First-principles data

Compound & Space group & Method & Remark & Result & measured \\
\hline
orthorhombic I & Cmce & revPBE+D3 & - & longitudinal speed of sound 2.39 km/s; transverse speed of sound 1.47 km/s; Debye temperature 130 K & Debye temperature = 105 K (calorimetric, fit at T near theta/2) \\
amorphous Si-Al-Zr-B-O-N (cation ratio Si:Al:Zr:B = 42:23:23:12, N/(N+O) = 0.44) & - & r2SCAN+rVV10 & a learned potential made the glass & longitudinal speed of sound 7.18 km/s; transverse speed of sound 3.95 km/s & - \\
beta-pyrochlore CsOs₂O₆ & - & optB88-vdW & - & longitudinal speed of sound 5.77 km/s; transverse speed of sound 3.34 km/s; Debye temperature 449 K & Debye temperature = 232 K (β-pyrochlore) \\
Hf₂InC MAX phase & - & MS2 & - & longitudinal speed of sound 4.89 km/s; transverse speed of sound 2.95 km/s; Debye temperature 375 K & Debye temperature = 330 K (211 MAX phase, calorimetric) \\
amorphous SiBPLaOx (Si:B:P:La = 63:19:10:8) & - & r2SCAN+rVV10 & a learned potential made the glass & longitudinal speed of sound 4.77 km/s; transverse speed of sound 2.84 km/s & - \\
amorphous BSiGeOx (B:Si:Ge = 44:39:17) & - & r2SCAN+rVV10 & a learned potential made the glass; the cells have voids & longitudinal speed of sound 4.34 km/s; transverse speed of sound 2.63 km/s & - \\
amorphous Si-B-Mg-O-N (cation ratio Si:B:Mg = 63:21:16, N/(N+O) = 0.22) & - & r2SCAN+rVV10 & a learned potential made the glass & longitudinal speed of sound 6.44 km/s; transverse speed of sound 3.83 km/s & - \\
hexagonal TaB₂ & - & BEEF-vdW & - & longitudinal speed of sound 6.84 km/s; transverse speed of sound 4.03 km/s; Debye temperature 632 K & Debye temperature = 452 K (calorimetric, low temperature, acoustic modes only convention, low-temperature heat capacity) \\